- C4 Hf1 Si4 Sn1 [Cm], (001) in-plane biaxial strain of +1.5%: r2SCAN volume 14.2 Å³/atom
- Ba2PmPaS6 [P21/c]: r²SCAN+rVV10 mean Bader basin volume (Ba) 27.4 Å³, mean Bader basin volume (Pm) 18.1 Å³, mean Bader basin volume (Pa) 18.4 Å³, mean Bader basin volume (S) 31.9 Å³
- Mn2AsTe [I-42d]: the study of a magnetic slab (r²SCAN) rise of the most magnetic element's moment at the face -0.01 μB
- ZnSiP2 [Cm]: TM (remark: doubtful: the cell isn't fully relaxed) volume 18.7 Å³/atom
- C1 Cr1 Y2 Zn1 [P4/mmm]: r2SCAN shear modulus 65.5 GPa, Young's modulus 159 GPa, Poisson ratio 0.21, density 5.27 g/cm³, hydrostatic bulk modulus 91.5 GPa, universal anisotropy index 0.50
- Ca2PdInO6 [P21/c]: r2SCAN elastic constant (C46) 2.6 GPa
- Na2 O6 Pd1 Tl2 [C2/m]: r2SCAN electron mass (at 2° from a) 0.47 m_e, electron mass (along b) 0.50 m_e, electron mass (at 2° from the normal to the ab plane) 0.57 m_e
- Ba1 Ge1 Pt3 Si1 [Cmcm]: r2SCAN field gradient Vzz (Ba) 3.84 ×10²¹ V/m², field gradient's asymmetry (Ba) 0.41, quadrupole coupling size (Ba) 21.9 MHz, highest NQR line (Ba) 11.3 MHz, field gradient Vzz (Ge) 7.90 ×10²¹ V/m²
- Al4 Pt2 V1 [R3̄m]: r2SCAN site moments (V) 2.15 μB, site moments (Pt) 0.06 μB
- Pr3O4Br [Cmcm]: r2SCAN density 5.81 g/cm³, energy above competing phases -11 meV/atom
- Ba5 In5 Sr2 [R3̄m]: r2SCAN plasma frequency 1.64 eV, rms Fermi velocity 2.45 ×10⁵ m/s, resistivity times mean free path 49.1 ×10⁻¹⁶ Ω m², lowest plasma frequency 1.57 eV, highest plasma frequency 1.67 eV, resistivity times mean free path along best axis 47.6 ×10⁻¹⁶ Ω m²
- Nb9VO25 [I-4], Nb vacancy, site 8g at 0.12 0.68 0.99: r²SCAN with HSE06 band edges (remark: By its imaginary polar vibration the perfect crystal would distort at 0 K, and these numbers are for the undistorted form) transition level above valence band (+2/-1) 1.49 eV, transition level below conduction band (+2/-1) 2.02 eV, transition level above valence band (-1/-5) 2.08 eV, transition level below conduction band (-1/-5) 1.43 eV